## GaSe0.25S0.75 [#194], configurationally random alloy
HSE results
K-valley conduction band energy relative to the VBM: 2.42 eV